TaRhPt₃ [#15]
functional: r2SCAN meta-GGA
energy above hull: 57 meV/atom
cohesive energy: 6.67 eV/atom
states at Fermi level: 0.98 per eV per atom
unenhanced Sommerfeld coefficient: 11.60 mJ/(mol K²)
density: 18.93 g/cm³
formation energy with spin-orbit coupling: -0.576 eV/atom

MnFe [#8]
functional: r2SCAN meta-GGA
energy above hull: 64 meV/atom
cohesive energy: 3.88 eV/atom
states at Fermi level: 0.66 per eV per atom
unenhanced Sommerfeld coefficient: 3.14 mJ/(mol K²)
density: 7.26 g/cm³

Rh3Zn2In [P4/mmm]
functional: r2SCAN meta-GGA
energy above hull: 6 meV/atom
cohesive energy: 4.09 eV/atom
states at Fermi level: 0.36 per eV per atom
unenhanced Sommerfeld coefficient: 5.10 mJ/(mol K²)
density: 10.71 g/cm³

Cu₃Sb₂ [#72]
functional: r2SCAN meta-GGA
energy above hull: 87 meV/atom
cohesive energy: 3.27 eV/atom
states at Fermi level: 0.40 per eV per atom
unenhanced Sommerfeld coefficient: 4.75 mJ/(mol K²)
density: 8.06 g/cm³
formation energy with spin-orbit coupling: 0.089 eV/atom

LiPdGa [P-3m1]
functional: r2SCAN meta-GGA
energy above hull: 0.0 meV/atom
cohesive energy: 3.46 eV/atom
states at Fermi level: 0.29 per eV per atom
unenhanced Sommerfeld coefficient: 2.04 mJ/(mol K²)
density: 7.25 g/cm³

Sr₂PdAu₃Sn₄ [#115]
functional: r2SCAN meta-GGA
energy above hull: 15 meV/atom
cohesive energy: 3.72 eV/atom
states at Fermi level: 0.43 per eV per atom
unenhanced Sommerfeld coefficient: 10.3 mJ/(mol K²)
density: 9.06 g/cm³
formation energy with spin-orbit coupling: -0.632 eV/atom

MgMn₃Pt₁₂ [#123]
functional: r2SCAN meta-GGA
energy above hull: 0.0 meV/atom
cohesive energy: 5.52 eV/atom
states at Fermi level: 0.75 per eV per atom
unenhanced Sommerfeld coefficient: 28.3 mJ/(mol K²)
density: 17.52 g/cm³
formation energy with spin-orbit coupling: -0.519 eV/atom

K3Ce3TiSe8 [R-3m]
functional: r2SCAN+rVV10
energy above hull: 65 meV/atom
cohesive energy: 4.64 eV/atom
states at Fermi level: 0.44 per eV per atom
unenhanced Sommerfeld coefficient: 15.6 mJ/(mol K²)
density: 4.29 g/cm³

Sc₄PtZn₃ [#47]
functional: r2SCAN meta-GGA
energy above hull: 3 meV/atom
cohesive energy: 3.93 eV/atom
states at Fermi level: 0.57 per eV per atom
unenhanced Sommerfeld coefficient: 10.80 mJ/(mol K²)
density: 6.52 g/cm³
formation energy with spin-orbit coupling: -0.653 eV/atom

TiMo2Cr [F-43m]
functional: r2SCAN meta-GGA
energy above hull: 133 meV/atom
cohesive energy: 4.83 eV/atom
states at Fermi level: 0.80 per eV per atom
unenhanced Sommerfeld coefficient: 7.60 mJ/(mol K²)
density: 8.15 g/cm³

ordered Zr₃In₀.₅Ga₀.₅ [#200]
functional: r2SCAN meta-GGA
energy above hull: 52 meV/atom
cohesive energy: 5.22 eV/atom
states at Fermi level: 1.07 per eV per atom
unenhanced Sommerfeld coefficient: 10.08 mJ/(mol K²)
density: 7.02 g/cm³

ScInSn₂ [#123]
functional: r2SCAN meta-GGA
energy above hull: 83 meV/atom
cohesive energy: 3.52 eV/atom
states at Fermi level: 0.44 per eV per atom
unenhanced Sommerfeld coefficient: 4.12 mJ/(mol K²)
density: 6.93 g/cm³
formation energy with spin-orbit coupling: -0.285 eV/atom